DFT results

formula & symmetry & theory & conventional cell volume [Å³] & number of atoms in the cell \\
\hline
Nd2Mn3Sb4S12 & P-1 & r²SCAN & 470.4 & 21 \\